When InGa2MoO6 in C2/c is calculated with r2SCAN+U shifted to the HSE06 gap, the theoretical blueshift of the absorption onset from the bandgap is 1.32 eV, the lowest photon energy with direct absorption coefficient α_dir ≥ 10 μm⁻¹ is 4.39 eV, the linear absorption coefficient (direct transitions, 589 nm) is 0.13 per μm and the ideal solar conversion efficiency of a 0.5 micron thick PV cell without phonon-assisted absorption is 6.6 %.